First-principles data

Within PBEsol, SrO$_3$ [#41] is found to have a ΔH$_f$ of -1.47 eV/atom.